DFT results

Compound  Space group  Theory  Result
CaRhAs  Pnma  r²SCAN  volumetric mass density 6.44 g/cm³; cohesive energy E<sub>c</sub> 4.44 eV atom⁻¹; N(E<sub>F</sub>) 0.44 per eV per atom
NbRh<sub>2</sub>B<sub>2</sub>  P3<sub>1</sub>  r²SCAN  volumetric mass density 9.40 g/cm³; energy relative to the most stable decomposition products -9 meV per atom; cohesive energy E<sub>c</sub> 6.55 eV atom⁻¹; N(E<sub>F</sub>) 0.45 per eV per atom
BaCd<sub>2</sub>Sb<sub>2</sub>  P-3m1  r2SCAN+rVV10  volumetric mass density 6.26 g/cm³; energy relative to the most stable decomposition products -58 meV per atom; cohesive energy E<sub>c</sub> 2.78 eV atom⁻¹
SrCaPd  Pnma  r²SCAN  volumetric mass density 4.35 g/cm³; energy relative to the most stable decomposition products 14 meV per atom; cohesive energy E<sub>c</sub> 3.15 eV atom⁻¹; N(E<sub>F</sub>) 0.41 per eV per atom
Li3Ni4SbO8  C2/m  r2SCAN+U  volumetric mass density 5.60 g/cm³; energy relative to the most stable decomposition products 38 meV per atom
Sr<sub>2</sub>Pt<sub>13</sub>Au<sub>4</sub>  C2/m  r²SCAN  volumetric mass density 17.06 g/cm³; energy relative to the most stable decomposition products 38 meV per atom; cohesive energy E<sub>c</sub> 5.14 eV atom⁻¹; N(E<sub>F</sub>) 0.62 per eV per atom
AmAsS  P4/nmm  r²SCAN  volumetric mass density 9.00 g/cm³; cohesive energy E<sub>c</sub> 4.18 eV atom⁻¹; N(E<sub>F</sub>) 0.80 per eV per atom
InThI  P4/nmm  r2SCAN+rVV10  volumetric mass density 8.63 g/cm³; cohesive energy E<sub>c</sub> 4.13 eV atom⁻¹; N(E<sub>F</sub>) 0.472 per eV per atom
ScMgTl  P63/mmc  r²SCAN  volumetric mass density 6.80 g/cm³; energy relative to the most stable decomposition products 18 meV per atom; cohesive energy E<sub>c</sub> 2.88 eV atom⁻¹; N(E<sub>F</sub>) 0.57 per eV per atom
Pb2FeTaO6  C2  r2SCAN+U  volumetric mass density 8.69 g/cm³; energy relative to the most stable decomposition products 189 meV per atom; N(E<sub>F</sub>) 0.10 per eV per atom
La<sub>3</sub>NF<sub>6</sub>  Imm2  r²SCAN  volumetric mass density 5.75 g/cm³; energy relative to the most stable decomposition products 77 meV per atom; cohesive energy E<sub>c</sub> 6.08 eV atom⁻¹
LiEuSb  Pnma  r²SCAN  volumetric mass density 5.96 g/cm³; energy relative to the most stable decomposition products -90 meV per atom; cohesive energy E<sub>c</sub> 3.22 eV atom⁻¹; N(E<sub>F</sub>) 0.12 per eV per atom